Computed values

Compound, Symmetry, Functional, Remark, Ratio of bulk modulus to shear modulus, Longitudinal wave velocity [km s⁻¹], Speed of sound (transverse waves) [km s⁻¹], Mean sound velocity vm [km s⁻¹], Characteristic Debye temperature Θ [K], Minimum lattice contribution to the thermal conductivity [W/mK]
SrCaPd5As2, "P4/mmm, tetragonal", DFT (r2SCAN), "metallic, and in good metals electrons carry most of the heat", 1.96, 3.43, 1.89, 2.11, 235, 0.57
Sc5SiTe5, "C2/m, monoclinic", r²SCAN+rVV10, "metallic, and in good metals electrons carry most of the heat", 1.50, 4.70, 2.79, 3.09, 310, 0.65